DFT results

formula; space group; system; functional; tensile surface stress averaged over directions [N/m]
RbV3O8(001); P21/m; terminated by Rb over 2 O; r2SCAN; 0.2
Rh2TeO6(001); P42/mnm; terminated by half a layer of TeO2 over RhO2; r2SCAN; 1.5